Simulation summary

r2SCAN meta-GGA predicts that Co5Rh2 (C2/c) has an electrons per atom (filled shells, Co 3d) of 7.7, a band centre from the Fermi level (filled shells, Co 3d) of -2.70 eV, an electrons per atom (filled shells, Rh 4d) of 8.4 and a band centre from the Fermi level (filled shells, Rh 4d) of -3.09 eV.
r2SCAN meta-GGA predicts that TmMoO4F (P21/c) has an electrons per atom (filled shells, Tm 5d) of 1.1, a band centre from the valence band top (filled shells, Tm 5d) of -3.08 eV, an electrons per atom (filled shells, Mo 4d) of 3.4, a band centre from the valence band top (filled shells, Mo 4d) of -3.71 eV, an electrons per atom (filled shells, O 2p) of 4.7 and a band centre from the valence band top (filled shells, O 2p) of -1.98 eV.
r2SCAN meta-GGA gives Sc2GaGe (Amm2) an electrons per atom (filled shells, Sc 3d) of 1.8, a band centre from the Fermi level (filled shells, Sc 3d) of -1.59 eV, an electrons per atom (filled shells, Ga 4s) of 1.2, a band centre from the Fermi level (filled shells, Ga 4s) of -6.49 eV, an electrons per atom (filled shells, Ga 4p) of 2.5 and a band centre from the Fermi level (filled shells, Ga 4p) of -2.53 eV.
r2SCAN+rVV10 gives CsRbAl2Br8 (R-3) an electrons per atom (filled shells, Cs 5p) of 6.0, a band centre from the valence band top (filled shells, Cs 5p) of -6.20 eV, an electrons per atom (filled shells, Rb 4p) of 6.0, a band centre from the valence band top (filled shells, Rb 4p) of -8.97 eV, an electrons per atom (filled shells, Al 3p) of 1.6 and an electrons per atom (filled shells, Br 4p) of 5.5.
r2SCAN meta-GGA gives fluoborite (Mg3(BO3)F3) an electrons per atom (filled shells, B 2p) of 1.0, a band centre from the valence band top (filled shells, B 2p) of -3.82 eV, an electrons per atom (filled shells, O 2p) of 5.2, a band centre from the valence band top (filled shells, O 2p) of -2.14 eV, an electrons per atom (filled shells, F 2p) of 5.8 and a band centre from the valence band top (filled shells, F 2p) of -3.26 eV.
r2SCAN meta-GGA gives Ba3As2O6 (P-1) an electrons per atom (filled shells, Ba 5p) of 5.9, a band centre from the valence band top (filled shells, Ba 5p) of -11.51 eV, an electrons per atom (filled shells, As 4s) of 1.2, a band centre from the valence band top (filled shells, As 4s) of -6.96 eV, an electrons per atom (filled shells, As 4p) of 1.8 and a band centre from the valence band top (filled shells, As 4p) of -3.65 eV.
r2SCAN+rVV10 predicts that C9H9NNaO7PS (P-1) has an electrons per atom (filled shells, C 2p) of 2.3, a band centre from the valence band top (filled shells, C 2p) of -6.00 eV, an electrons per atom (filled shells, P 3p) of 1.9, a band centre from the valence band top (filled shells, P 3p) of -6.41 eV, an electrons per atom (filled shells, O 2p) of 4.7 and a band centre from the valence band top (filled shells, O 2p) of -4.26 eV.
r2SCAN+U gives Sr2Cu3O4I2 (I4/mmm) an electrons per atom (filled shells, Cu 3d) of 9.2, a band centre from the valence band top (filled shells, Cu 3d) of -4.07 eV, an electrons per atom (filled shells, O 2p) of 5.2, a band centre from the valence band top (filled shells, O 2p) of -3.11 eV, an electrons per atom (filled shells, I 5p) of 5.7 and a band centre from the valence band top (filled shells, I 5p) of -1.97 eV.
r2SCAN+rVV10 gives C22H24O6S2 (P-1) an electrons per atom (filled shells, C 2p) of 2.7, a band centre from the valence band top (filled shells, C 2p) of -5.31 eV, an electrons per atom (filled shells, H 1s) of 0.7, a band centre from the valence band top (filled shells, H 1s) of -5.64 eV, an electrons per atom (filled shells, O 2p) of 4.3 and a band centre from the valence band top (filled shells, O 2p) of -4.65 eV.
r2SCAN meta-GGA gives Y3Sc4Rh4 (Immm) an electrons per atom (filled shells, Y 4d) of 2.0, a band centre from the Fermi level (filled shells, Y 4d) of -2.24 eV, an electrons per atom (filled shells, Sc 3d) of 1.8, a band centre from the Fermi level (filled shells, Sc 3d) of -2.08 eV, an electrons per atom (filled shells, Rh 4d) of 8.5 and a band centre from the Fermi level (filled shells, Rh 4d) of -2.77 eV.
r2SCAN meta-GGA gives La4Pd12Cu (Im-3m) an electrons per atom (filled shells, La 5d) of 2.1, a band centre from the Fermi level (filled shells, La 5d) of -3.07 eV, an electrons per atom (filled shells, La 4f) of 0.2, a band centre from the Fermi level (filled shells, La 4f) of -2.57 eV, an electrons per atom (filled shells, Pd 4d) of 9.3 and a band centre from the Fermi level (filled shells, Pd 4d) of -2.93 eV.
r2SCAN meta-GGA predicts that BaInF5 (P2_12_12_1) has an electrons per atom (filled shells, F 2p) of 5.7 and a band centre from the valence band top (filled shells, F 2p) of -1.27 eV.
r2SCAN meta-GGA predicts that MgMn4Pd5 (Pmmm) has an electrons per atom (filled shells, Mn 3d) of 5.4, a band centre from the Fermi level (filled shells, Mn 3d) of -3.74 eV, an electrons per atom (filled shells, Pd 4d) of 9.5 and a band centre from the Fermi level (filled shells, Pd 4d) of -3.63 eV.
r2SCAN+rVV10 predicts that C7H7ClCuNO (P2_1/c) has an electrons per atom (filled shells, N 2p) of 3.2, a band centre from the valence band top (filled shells, N 2p) of -5.93 eV, an electrons per atom (filled shells, H 1s) of 0.6, a band centre from the valence band top (filled shells, H 1s) of -6.90 eV, an electrons per atom (filled shells, Cu 3d) of 9.8 and a band centre from the valence band top (filled shells, Cu 3d) of -0.94 eV.
r2SCAN+rVV10 predicts that C2H7I3N2O2 (P2_1/c) has an electrons per atom (filled shells, N 2p) of 3.7, a band centre from the valence band top (filled shells, N 2p) of -7.49 eV, an electrons per atom (filled shells, I 5p) of 5.2 and a band centre from the valence band top (filled shells, I 5p) of -1.25 eV.
r2SCAN+U predicts that In3WO7 (P1) has an electrons per atom (filled shells, In 5s) of 0.6, a band centre from the valence band top (filled shells, In 5s) of -5.97 eV, an electrons per atom (filled shells, In 5p) of 0.7, a band centre from the valence band top (filled shells, In 5p) of -4.41 eV, an electrons per atom (filled shells, W 5d) of 3.1 and a band centre from the valence band top (filled shells, W 5d) of -4.79 eV.